r2SCAN+rVV10 gives cubic CsZnBr3 (Pm-3m, No. 221) a calculated dE_g/d ln V of -2.36 eV, a hydrostatic pressure coefficient of E_g of 65.1 meV per GPa and a calculated change in the minimum direct gap per unit volumetric strain of -2.40 eV. DFT-r2SCAN gives Li3BiBrCl5 (P1) a calculated dE_g/d ln V of 1.08 eV, a hydrostatic pressure coefficient of E_g of -44.6 meV per GPa and a calculated change in the minimum direct gap per unit volumetric strain of 0.65 eV. r2SCAN+rVV10 gives Cs2ThCl6 (Fm-3m) a calculated dE_g/d ln V of 0.02 eV, a hydrostatic pressure coefficient of E_g of -1.7 meV per GPa and a calculated change in the minimum direct gap per unit volumetric strain of 0.02 eV.